BaRh5Sb3 [Cmcm, orthorhombic]
functional: r2SCAN
g(E_F): 0.49 per eV per atom

TlTmSe2 [R-3m], at 600 K
functional: r²SCAN+rVV10
lattice thermal conductivity: 0.75 W m⁻¹ K⁻¹
lattice thermal conductivity κ_l in the absence of isotopic disorder: 0.75 W m⁻¹ K⁻¹
lattice thermal conductivity of a polycrystal with 100 nm grains: 0.64 W m⁻¹ K⁻¹
lattice thermal diffusivity: 0.50 mm²/s
volumetric heat capacity at constant volume: 1.49 MJ/(m³ K)
anharmonic phonon line width in % of frequency (heat-capacity-weighted average): 6.9

Co2Sn3S3 [R-3, rhombohedral]
functional: r2SCAN
formation enthalpy: -0.40 eV per atom

Sc5FeS6 [P-31m]
functional: PBEsol
remark: not the ground state
formation enthalpy: -1.72 eV per atom

SrInF6 [Fm-3m, cubic], constrained to the CaInF6 lattice
functional: PET-MAD-S 1.6 (machine-learned potential)
lowest q = 0 optical phonon frequency ν_opt (minus sign if imaginary): -106.7 cm^-1

La4Ni2Ga5 [P2/m, monoclinic]
functional: r2SCAN
mean Bader atomic volume of lanthanum: 24.4 Å³
mean Bader atomic volume of nickel: 19.0 Å³
mean Bader atomic volume of gallium: 24.6 Å³

La2Pt4Sn3Bi [P-4m2], 119Sn Mössbauer spectrum
functional: r2SCAN
average Mössbauer isomer shift (IS) referenced to CaSnO3 or SnO2: 1.66 mm/s

Ga3Te2S2 [C2/m, monoclinic]
functional: r²SCAN+rVV10
net magnetic moment μ: 0.00 Bohr magnetons per atom

NaCaCeBr6 [P-31c]
functional: r²SCAN+U
magnetisation μ_0M: 0.038 T

Ir6Sn5B2 [P-62m]
functional: r2SCAN
average linear coefficient of thermal expansion (CTE) at 1000 K: 9.5 ppm/K
average linear coefficient of thermal expansion (CTE) at 1300 K: 9.6 ppm/K

Mg2Sc3TiS8 [R-3m]
functional: r2SCAN
Θ_CW: 9.4 K

Nb3MoSeS7 [R3m, rhombohedral]
functional: r²SCAN+rVV10
volume: 19.5 A^3/atom

Y2Ni3CuGa4 [P-4m2, tetragonal]
functional: r2SCAN
g(E_F): 0.63 per eV per atom

YCr2SiC [Cmcm, orthorhombic]
functional: r2SCAN
electric field gradient V_zz at Y: -2.30 ×10²¹ V/m²
EFG asymmetry parameter η at the Y site: 0.46
electric field gradient V_zz at Cr: 2.55 ×10²¹ V/m²
EFG asymmetry parameter η at the Cr site: 0.75
Cr quadrupolar coupling constant C_Q (absolute value): 9.26 MHz
highest Cr NQR frequency: 5.04 MHz

Sc3GaO6 [R-3], Pb substituting for Sc, 1 in 12
functional: PBEsol
computed widest band gap in the vicinity of the Fermi level: 2.150 eV
computed HOMO-LUMO gap: 0.000 eV

MgNi2Sn [Fm-3m, cubic]
functional: r2SCAN
Mg root mean square displacement (1D RMSD) at 298 K: 0.086 Å
Ni root mean square displacement (1D RMSD) at 298 K: 0.103 Å
Sn root mean square displacement (1D RMSD) at 298 K: 0.077 Å

V3Cr2Ru [P4/mmm, tetragonal]
functional: r2SCAN
Curie point temperature: 1050 K
molecular-field ordering temperature: 1650 K
Θ_CW: -3260 K
energy width of the spin-wave spectrum: 847 meV

Ca2AlGe [Amm2]
functional: r2SCAN
imaginary dielectric function ε_2 (interband only) at 3 eV: 12
imaginary dielectric function ε_2 (interband only) at 5 eV: 6.1

CrPd4Pt3 [Immm, orthorhombic]
functional: r²SCAN + SOC
orbital magnetic moment of chromium with spins along c: 0.103 μB

Cd5CrNi2O8 [P4/mmm, tetragonal]
functional: PBEsol
formation enthalpy: -0.89 eV per atom

CS2 [P42/mnm, tetragonal]
functional: HSE03
computed smallest valence-to-conduction band gap at the same k-point: 3.833 eV

BaSn2O3 [Imma, orthorhombic], p-type transport
functional: r²SCAN + SOC
remark: The undoped crystal's own electrons and holes change the coefficient by 10 μV/K or more up to 10¹⁸ per cm³ at 900 K, and the second set's often at heavier doping and lower temperature too. Those values hang on the gap, and on giving electrons and holes the same relaxation time. r2SCAN usually makes a gap too narrow. HSE06 gives these bands a gap of 1.28 eV
Seebeck coefficient (1e+18 cm⁻³ doping, 900 K): 485 μV/K
Seebeck coefficient (1e+19 cm⁻³ doping, 900 K): 435 μV/K
Seebeck coefficient (1e+20 cm⁻³ doping, 900 K): 244 μV/K
Seebeck coefficient (1e+21 cm⁻³ doping, 900 K): 76 μV/K

SrMg2Au2Sn2 [R-3m]
functional: r2SCAN
DOS at E_F with SOC: 0.23 per eV per atom

Sc2MgFe [P4/mmm, tetragonal]
functional: r2SCAN
imaginary dielectric function ε_2 (interband only) at 3 eV: 9.5
imaginary dielectric function ε_2 (interband only) at 5 eV: 6.1